Computed values

Li3Cu2Ge2 (R-3m); r²SCAN; resistivity–mean free path product along the worst axis: 15.3 ×10⁻¹⁶ Ω m²
SnAuCu (F-43m, No. 216); PET-OMAD-S (machine-learned potential); speed of sound (longitudinal, polycrystalline): 3.208 km/s; transverse elastic wave velocity in the polycrystal: 1.049 km/s; θD from the mean sound velocity: 134.2 K
MnPbNa2Br6 (R3, No. 146); r²SCAN+U+rVV10; occupied Br 4p band centre relative to the VBM: -1.73 eV
Zn3AuPd2 (P4/mmm, No. 123); GGA-PBEsol; density of states within about 0.2 eV of the Fermi energy: 0.275 states/eV per atom; G_Hill: 32.86 GPa; VRH Young's modulus: 92.13 GPa; elastic stiffness constant C11: 205.9 GPa; elastic stiffness constant C12: 117.5 GPa; elastic stiffness constant C13: 152.5 GPa